First-principles data

At the MACE-MPA-0 (machine-learned potential) level, VRuBa2O6 (space group P4/mmm, #123) shows a unit cell volume of 131.6 Å³ and a number of formula units Z of 1.
According to GFN1-xTB (tight binding), MoWTi2S8 (space group Pmm2, #25) (remark: doubtful: it relaxed to a cell whose proportions differ from the given one's by over 8%) has a cell volume V (12 atoms) of 206.3 Å³.
According to r²SCAN, Ti4GaO3 (space group Cm, #8) has a unit cell volume of 378.9 Å³ and a number of formula units Z of 4.
According to GGA-PBEsol, face-centered cubic Co has a cell volume of 42.14 Å³ and a number of atoms in the cell of 4.
At the EAM (force field) level, Ta (space group Im-3m) shows a unit-cell volume (2 atoms) of 36.02 Å³.
At the optB86b-vdW level, SnTi2C MAX phase shows a volume of the unit cell (Z = 2) of 118.0 Å³ and a volume per atom of 14.75 Å³.
According to MACE-MPA-0 (machine-learned potential), Mn2ZnSe4 (space group Fd-3m, #227) has a unit cell volume of 1220 Å³ and a number of atoms in the cell of 56.
According to PET-OMAD-S (machine-learned potential), W2MoSi6 (space group C2/m) has a volume of the unit cell (Z = 2) of 240.2 Å³.
At the r²SCAN level, hexagonal perovskite Nb4Ba5O15 shows a cell volume of 345.6 Å³ and a number of atoms in the cell of 24.
At the r²SCAN level, Sr3BO3P (space group P63/mmc, #194) shows a volume of the unit cell of 305.6 Å³ and a number of atoms in the cell of 16.
According to r²SCAN, Na2Cd2OTe2 (space group P63/mmc) has a cell volume (14 atoms) of 369.3 Å³.
According to HSE, BaSi6ON8 (space group Imm2, #44) has a unit cell volume (32 atoms) of 381.1 Å³.